DFT results

Ge4SiC3 (space group R3m)
functional: LDA (VWN)
average DOS within approximately ±0.2 eV of the Fermi level: 0.251 states/eV per atom

Pt3Ru3GeSi2 (space group P-62m)
functional: r2SCAN+SOC
mean atomic volume: 14.3 Å^3/atom

Na7NbO6 (space group R3)
functional: r2SCAN+D3(BJ)-ATM
lowest optical-branch frequency at the BZ center (negative for an imaginary mode): 75.72 cm⁻¹
average ε∞: 3.147
n∞ (orientational average): 1.774
birefringence Δn (ne − no): -0.026

LaAlNpO6 (space group P-31c)
functional: r2SCAN shifted to the HSE06 gap
RI (long-wavelength limit): 2.02
high-frequency dielectric constant: 4.08
real part of the complex refractive index at 589 nm: 2.07
optical anisotropy Δn in the long-wavelength limit: 0.098
birefringence value (Δn) at λ = 589 nm: 0.109
Abbe no.: 28

CsLaZnTe3(011) surface (space group Cmcm)
functional: r2SCAN+rVV10
surface energy σ: 0.39 J m-2

Cs2Hg3Ge2S8 (space group P-1), holes
functional: HSE06 + SOC
Seebeck coefficient α for a doping density of 1e+18/cm³ at 600 K: 730 uV/K
Seebeck coefficient α for a doping density of 1e+19/cm³ at 600 K: 532 uV/K
Seebeck coefficient α for a doping density of 1e+20/cm³ at 600 K: 335 uV/K
Seebeck coefficient α for a doping density of 1e+21/cm³ at 600 K: 146 uV/K

AlOCl (space group Pca21), at 300 K
functional: r2SCAN+rVV10
a-axis lattice thermal conductivity of a single 100 nm grain: 7.1 W/mK
phonon thermal conductivity in the b direction inside one 100 nm grain: 0.41 W/mK
intragranular κ_lat along the c axis (grain size 100 nm): 8.2 W/mK

BaMnSbF (space group P4/nmm), at 300 K
functional: r2SCAN+rVV10
phonon frequency below which 50% of the heat is carried for a grain size of 100 nm: 60 cm⁻¹
phonon frequency below which 90% of the heat is carried for a grain size of 100 nm: 109 cm⁻¹

gamma-Na2B4O7 (space group P-1)
functional: r²SCAN
shortest B–O distance: 1.34 Å
shortest Na–O distance: 2.26 Å

chalcopyrite CuInTe2, Te-site Br, site fraction 1/16
functional: SG4
computed energy gap between occupied and unoccupied states: 0.000 eV

Fe3Al(110) [Fm-3m] on LiC(101) [Immm]
functional: r2SCAN+rVV10
shortest interfacial contact distance: 1.84 Å
interface dipole barrier: 2.83 eV

EuCuScSeS2 (space group Cmcm)
functional: r2SCAN+U
average spin moment per Eu atom including induced moments: 6.98 μ_B

C20H28Cd3N2O20 (space group P-1)
functional: r2SCAN+rVV10
number of 2p electrons per carbon atom in filled states: 2.5
VBM-referenced center of mass of the occupied C 2p partial DOS: -5.17 eV
number of 2p electrons per oxygen atom in filled states: 4.9
VBM-referenced center of mass of the occupied O 2p partial DOS: -3.84 eV

YI3 (space group R-3), conduction-band electrons
functional: HSE06 + SOC
Seebeck coefficient α for a doping density of 1e+18/cm³ at 600 K: -757 uV/K
Seebeck coefficient α for a doping density of 1e+19/cm³ at 600 K: -559 uV/K
Seebeck coefficient α for a doping density of 1e+20/cm³ at 600 K: -360 uV/K
Seebeck coefficient α for a doping density of 1e+21/cm³ at 600 K: -162 uV/K

HfNb2VN4(11-20) surface (space group P3m1), 4.4 Å thick layer
functional: PBEsol
average DOS within approximately ±0.2 eV of the Fermi level: 0.742 states/eV per atom

Ca2Mg5Si3 (space group P4mm)
functional: PBEsol
average DOS within approximately ±0.2 eV of the Fermi level: 0.291 states/eV per atom

LiLa3SnS7 (space group P6_3)
functional: r2SCAN shifted to the HSE06 gap
ordinary refractive index at 589 nm: 2.63
refractive index for 589 nm light polarised parallel to the c-axis: 2.64

Ga3AlPBiAs2 (space group Pm)
functional: r²SCAN
density: 5.381 g/cc
average nearest-neighbour interatomic distance: 2.457 Å
lattice parameter along the a axis: 5.786 Å
length of lattice vector b: 4.081 Å
c lattice constant: 8.179 Å
angle β between the conventional lattice vectors a and c: 90.06 deg

AsS2 (space group P21), interstitial H, in the growth that favours it most
functional: r2SCAN+rVV10 with HSE06 band edges
remark: further charges may be stable
E_f(q = +1, EF = E_VBM): 0.16 eV
E_f(q = 0, EF = E_VBM): 1.53 eV
E_f(q = -1, EF = E_VBM): 2.86 eV

Sc3Zn2Sn (space group Cmmm)
functional: r²SCAN
mean atomic volume: 19.8 Å^3/atom

AgCuGa2SeSTe2 (space group P1)
functional: HSE06
mean S–neighbor distance (4 nearest neighbors): 2.398 Å

MgGa2SnAs4 (space group I-42m)
functional: GW (G0W0@r2SCAN)
computed lowest direct bandgap: 1.30 eV
quasiparticle residue at the top of the valence band: 0.76
quasiparticle weight at the conduction band minimum: 0.78
computed SOC-corrected band gap: 1.20 eV
computed lowest direct energy gap with spin–orbit effects: 1.20 eV

ordered CsBeBr2.5Cl0.5 (space group Cm)
functional: HSE06
remark: doubtful: it includes the strain energy of another functional's geometry
alloy formation enthalpy from the Cmc21 parent compounds CsBeCl3 and CsBeBr3: 0.450 meV atom⁻¹

Fe5Ni (space group Cmmm)
functional: r²SCAN
unscreened Drude plasma energy: 6.42 eV
lowest principal unscreened plasma frequency: 6.13 eV
energy of the lowest plasmon mode: 16.04 eV
LSPR quality factor −ε′/ε″ (λ = 633 nm): 0.23
solar absorptance αs (opaque): 36 %
daylight transmittance of a 10 nm film: 24 %

ZnTlAlSeTe3 (space group P1)
functional: SevenNet-l3i5 (machine-learned potential)
shear modulus (VRH average): 12.04 GPa
modulus of elasticity (Hill average): 31.49 GPa
polycrystalline Poisson's ratio ν (Hill average): 0.308
longitudinal sound velocity vl (polycrystalline): 2.782 km s⁻¹
polycrystalline shear wave velocity: 1.465 km s⁻¹
Debye temperature from elastic constants: 153.5 K

MgHf3Zr4N8 (space group R-3m)
functional: r²SCAN
daylight transmittance of a 10 nm film: 72 %
width of the hyperbolic frequency range: 0.00 eV
mean ε2 over 800–2500 nm (interband only, no Drude term): 21

NaV(NH3)O3 (space group P6_3)
functional: r2SCAN shifted to the HSE06 gap
RI (long-wavelength limit): 1.76
high-frequency dielectric constant: 3.11
real part of the complex refractive index at 589 nm: 1.80
optical anisotropy Δn in the long-wavelength limit: 0.253
birefringence value (Δn) at λ = 589 nm: 0.275
Abbe no.: 32

L12 Zr3Al
functional: OFR2
C33: 156 GPa
C44: 81.2 GPa
C66: 81.2 GPa

CoSi2(111) [Fm-3m] on MgCu2(111) [Fd-3m]
functional: r2SCAN+rVV10
work of separation per unit area: 2.97 J m-2
shortest interfacial contact distance: 2.23 Å
V_CPD: 0.73 eV

NiTe (space group P4/nmm)
functional: r2SCAN+rVV10
net spin moment: 0.00 μ_B/atom

NiPd2CuSn4 (space group C2/m)
functional: SevenNet-l3i5 (machine-learned potential)
lowest optical-branch frequency at the BZ center (negative for an imaginary mode): 50.28 cm⁻¹

ordered Ge0.6Si0.4 (space group R-3m), (0001) in-plane biaxial strain of +4.5%
functional: CAM-B3LYP
computed band gap: 2.69 eV
experiment: Ge0.6Si0.4 (alloy, amorphous): optical gap = 1.53 eV (film, hydrogenated (about 10 at.% H), E04 gap (absorption 10^4 cm-1), photothermal deflection spectroscopy)